DFT results

[r²SCAN+rVV10] CsCuMgS2 [I-4m2]: magnetic moment = 0.00 μB per formula unit
[r²SCAN+D4] PtBr4 [P2/c]: magnetic moment = 0.00 μB per formula unit
[r²SCAN+rVV10] Hf10In3Sb3 [Fmm2]: magnetic moment = 0.00 μB per formula unit
[mTASK] Na2CoSnI6 [No. 146] (remark: another spin order may be lower): magnetic moment = 3.0 μB per formula unit
[r2SCAN] Zr5ZnGe3 [No. 193]: magnetic moment = 0.00 μB per formula unit
[HSE06] Fe4Pt3Pd [No. 47]: magnetic moment = 14.99 μB per formula unit
[r²SCAN+rVV10] Pt2GaSe5F [No. 11]: magnetic moment = 0.00 μB per formula unit
[r²SCAN+rVV10] Al2TeS5 [No. 166]: magnetic moment = 0.00 μB per formula unit